DFT results

TM gives W3NbSe7Te in P3m1 a near-Fermi-level density of states (DOS, window half-width ≈ 0.4 eV) of 0.273 states/eV per atom.
DFT (r2SCAN) predicts that Ag substituting for Au in SrAuP in P-6m2 (25% Ag) has a near-Fermi-level density of states (DOS, window half-width ≈ 0.4 eV) of 0.203 states/eV per atom.
hybrid DFT (HSE06) gives Au12Ge in Im-3 a near-Fermi-level density of states (DOS, window half-width ≈ 0.4 eV) of 0.278 states/eV per atom.
DFT (r2SCAN) predicts that CuPtBa2Sb2 in P-6m2 (remark: doubtful) has a near-Fermi-level density of states (DOS, window half-width ≈ 0.4 eV) of 0.342 states/eV per atom.
vdW-DF3-opt1 gives Cr3PtN in Pm-3m (remark: not the ground state; doubtful) a near-Fermi-level density of states (DOS, window half-width ≈ 0.4 eV) of 1.256 states/eV per atom.
SCAN predicts that ordered Ba0.25Sr0.25Ca0.5ZnGe in C2/m (at the lattice parameters of BaSrCa2Zn4Sn4) (remark: doubtful) has a near-Fermi-level density of states (DOS, window half-width ≈ 0.4 eV) of 0.164 states/eV per atom.
DFT (PBEsol) gives InRhRuHf in F-43m (remark: doubtful) a near-Fermi-level density of states (DOS, window half-width ≈ 0.4 eV) of 0.198 states/eV per atom.
HSEsol predicts that Cd incorporated on the Ga sublattice (CdGa) in GaTa5Si2 in Fmmm (site fraction 1/4) has a near-Fermi-level density of states (DOS, window half-width ≈ 0.4 eV) of 0.208 states/eV per atom.
EV93 gives CuCo3Se4S4 in C2/m (+4.5% [010]/[100] shear strain) a near-Fermi-level density of states (DOS, window half-width ≈ 0.4 eV) of 0.593 states/eV per atom.
DFT (r2SCAN) gives Ir6Zn3Al2Ga in Immm a near-Fermi-level density of states (DOS, window half-width ≈ 0.4 eV) of 0.266 states/eV per atom, a Γ-point frequency of the computational cell's topmost phonon branch of 329.3 cm^-1 and an alloy formation enthalpy from the Fm-3m parent compounds Ir2ZnGa and Ir2ZnAl of -1.623 meV/atom.
DFT (PBEsol) predicts that a neutral Zn interstitial (Zn_i) in ZnPd3La2Ge4 in P-4m2 (30-atom simulation cell) has a near-Fermi-level density of states (DOS, window half-width ≈ 0.4 eV) of 0.377 states/eV per atom.
r2SCAN-L predicts that a neutral C monovacancy (VC) (site 3 of 3) in ordered Hf0.875Ti0.125C in C2/m (32-atom simulation cell) has a near-Fermi-level density of states (DOS, window half-width ≈ 0.4 eV) of 0.163 states/eV per atom.